Calculated properties

Within DFT-r2SCAN, cubic ScFe5 (F-43m, No. 216) is found to have a spectral position of the reflectivity minimum of 500 nm and a reflectivity at the bottom of the spectral dip of 51 %. trigonal SrLaPt2Ga2 (P-3m1, No. 164) was studied in DFT-r2SCAN, where its spectral position of the reflectivity minimum equals 420 nm and its reflectivity at the bottom of the spectral dip equals 32 %. C1b MnPtSb was studied in DFT-r2SCAN, where its spectral position of the reflectivity minimum equals 720 nm and its reflectivity at the bottom of the spectral dip equals 20 %. Within DFT-r2SCAN, Ba5Mg4Zn4 (I4/m) is found to have a spectral position of the reflectivity minimum of 460 nm and a reflectivity at the bottom of the spectral dip of 54 %. Within DFT-r2SCAN, YbCuSb2 (P4/nmm) is found to have a spectral position of the reflectivity minimum of 490 nm and a reflectivity at the bottom of the spectral dip of 30 %. Within DFT-r2SCAN, orthorhombic Hf3Zr2 (Cmcm, No. 63) is found to have a spectral position of the reflectivity minimum of 650 nm and a reflectivity at the bottom of the spectral dip of 57 %. Within DFT-r2SCAN, tetragonal MgTiNb (P4/nmm, No. 129) is found to have a spectral position of the reflectivity minimum of 510 nm and a reflectivity at the bottom of the spectral dip of 47 %. SrMnC (P4/nmm) was studied in r2SCAN+rVV10, where its spectral position of the reflectivity minimum equals 400 nm and its reflectivity at the bottom of the spectral dip equals 23 %. LaCu2Ag2 (I4/mmm) was studied in DFT-r2SCAN, where its spectral position of the reflectivity minimum equals 500 nm and its reflectivity at the bottom of the spectral dip equals 46 %. tetragonal MgNi3Zn2 (P4/mmm, No. 123) was studied in DFT-r2SCAN, where its spectral position of the reflectivity minimum equals 410 nm and its reflectivity at the bottom of the spectral dip equals 31 %. BaIn2Ga (Amm2) was studied in DFT-r2SCAN, where its spectral position of the reflectivity minimum equals 720 nm and its reflectivity at the bottom of the spectral dip equals 59 %. tetragonal Ti2CrGe2 (P4/mbm, No. 127) was studied in DFT-r2SCAN, where its spectral position of the reflectivity minimum equals 700 nm and its reflectivity at the bottom of the spectral dip equals 47 %. tetragonal NiCu4Zn5 (P4/mmm, No. 123) was studied in DFT-r2SCAN, where its spectral position of the reflectivity minimum equals 460 nm and its reflectivity at the bottom of the spectral dip equals 38 %. Within DFT-r2SCAN, rhombohedral YMg2Au4Zn (R-3m, No. 166) is found to have a spectral position of the reflectivity minimum of 520 nm and a reflectivity at the bottom of the spectral dip of 62 %. La4ZnGa2 (R-3m) was studied in DFT-r2SCAN, where its spectral position of the reflectivity minimum equals 540 nm and its reflectivity at the bottom of the spectral dip equals 52 %. Within DFT-r2SCAN, orthorhombic Sc2AgSi3 (Fmmm, No. 69) is found to have a spectral position of the reflectivity minimum of 400 nm and a reflectivity at the bottom of the spectral dip of 46 %. Within DFT-r2SCAN, cubic MgHfIrCu (F-43m, No. 216) is found to have a spectral position of the reflectivity minimum of 480 nm and a reflectivity at the bottom of the spectral dip of 34 %. Within DFT-r2SCAN, LaYAu2 (P4/mmm) is found to have a spectral position of the reflectivity minimum of 620 nm and a reflectivity at the bottom of the spectral dip of 53 %. Within DFT-r2SCAN, tetragonal CaZn3Al (I4mm, No. 107) is found to have a spectral position of the reflectivity minimum of 420 nm and a reflectivity at the bottom of the spectral dip of 46 %. Within DFT-r2SCAN, cubic Ta2WMn (Fm-3m, No. 225) is found to have a spectral position of the reflectivity minimum of 630 nm and a reflectivity at the bottom of the spectral dip of 51 %. Within DFT-r2SCAN, monoclinic ZrTaC (C2/m, No. 12) is found to have a spectral position of the reflectivity minimum of 420 nm and a reflectivity at the bottom of the spectral dip of 39 %. monoclinic Mg2CuGa2 (C2/m, No. 12) was studied in DFT-r2SCAN, where its spectral position of the reflectivity minimum equals 580 nm and its reflectivity at the bottom of the spectral dip equals 56 %. tetragonal ZrPt2Cu (P4/mmm, No. 123) was studied in DFT-r2SCAN, where its spectral position of the reflectivity minimum equals 410 nm and its reflectivity at the bottom of the spectral dip equals 44 %. orthorhombic Ti4Fe3Ni (Pmmm, No. 47) was studied in DFT-r2SCAN, where its spectral position of the reflectivity minimum equals 510 nm and its reflectivity at the bottom of the spectral dip equals 49 %. tetragonal Ta3RuRh2 (P4/mmm, No. 123) was studied in DFT-r2SCAN, where its spectral position of the reflectivity minimum equals 720 nm and its reflectivity at the bottom of the spectral dip equals 51 %. Ca2Pd3PtSn4 (P-4m2) was studied in DFT-r2SCAN, where its spectral position of the reflectivity minimum equals 400 nm and its reflectivity at the bottom of the spectral dip equals 30 %. Within DFT-r2SCAN, tetragonal YTiGe (P4/nmm, No. 129) is found to have a spectral position of the reflectivity minimum of 720 nm and a reflectivity at the bottom of the spectral dip of 41 %. rhombohedral NaYbSe2 (R-3m, No. 166) was studied in DFT-r2SCAN, where its spectral position of the reflectivity minimum equals 650 nm and its reflectivity at the bottom of the spectral dip equals 9 %. Within DFT-r2SCAN, monoclinic Cu5Te2Se2 (C2/m, No. 12) is found to have a spectral position of the reflectivity minimum of 550 nm and a reflectivity at the bottom of the spectral dip of 18 %. cubic Sc6In2N (Fm-3m, No. 225) was studied in DFT-r2SCAN, where its spectral position of the reflectivity minimum equals 510 nm and its reflectivity at the bottom of the spectral dip equals 41 %. orthorhombic Zr2Co (Pnma, No. 62) was studied in DFT-r2SCAN, where its spectral position of the reflectivity minimum equals 600 nm and its reflectivity at the bottom of the spectral dip equals 52 %. tetragonal La3RuTe2 (I4/mmm, No. 139) was studied in r2SCAN+rVV10, where its spectral position of the reflectivity minimum equals 740 nm and its reflectivity at the bottom of the spectral dip equals 24 %.